Task: estimate the r2SCAN with HSE06 band edges result for a MnNi gate electrode on Al2O3 (remark: a learned potential made the glass; doubtful).
Answer: p-SBH 3.823 eV

Q: What does r2SCAN with HSE06 band edges give for a Zr3Pt gate electrode on SiO2 (remark: a learned potential made the glass; doubtful)?
A: The p-SBH is 5.556 eV.

Task: estimate the r2SCAN with HSE06 band edges result for largely disordered CdPt on amorphous Al2O3 with 7 O/nm² between them (remark: a learned potential made the glass; doubtful).
Answer: p-SBH 2.578 eV

Q: What does r2SCAN with HSE06 band edges give for a crystalline MoC gate electrode on ZrO2, with 2 interfacial O atoms per nm² (remark: a learned potential made the glass; doubtful)?
A: The p-SBH is 3.886 eV.

Task: estimate the r2SCAN with HSE06 band edges result for a crystalline Nb3Ir gate electrode on HfSiO4, with 7 interfacial O atoms per nm² (remark: a learned potential made the glass; doubtful).
Answer: p-SBH 4.136 eV

Task: estimate the r2SCAN with HSE06 band edges result for crystalline Zr3WN4 on amorphous HfO2 with 4.5 O/nm² between them (remark: a learned potential made the glass; doubtful).
Answer: p-SBH 3.533 eV

Q: What does r2SCAN with HSE06 band edges give for crystalline MoTi on amorphous ZrO2 (remark: a learned potential made the glass; doubtful)?
A: The p-SBH is 4.185 eV.

Task: estimate the r2SCAN+rVV10 with HSE06 band edges result for Im-3m Ta(110) on top of R-3m Bi2Se3(0001) (remark: this method failed a lab check: a barrier's change between two metals on one substrate).
Answer: p-SBH 0.822 eV

Q: What does r2SCAN with HSE06 band edges give for Ir3Y on amorphous HfSiO4 (remark: a learned potential made the glass; doubtful)?
A: The p-SBH is 4.798 eV.

Q: What does r2SCAN with HSE06 band edges give for a crystalline Ag3Ta gate electrode on Al2O3, with 4.5 interfacial O atoms per nm² (remark: a learned potential made the glass; doubtful)?
A: The p-SBH is 3.565 eV.

Task: estimate the r2SCAN with HSE06 band edges result for YSn3 on GaAs(110) (remark: this method failed its lab check).
Answer: p-SBH 0.64 eV

Q: What does r2SCAN with HSE06 band edges give for AuTa on amorphous SiO2 (remark: a learned potential made the glass; doubtful)?
A: The p-SBH is 4.927 eV.